## monoclinic Na2AcAlH8 (P2/m)
HSE06 results
calculated Eg: 2.40 eV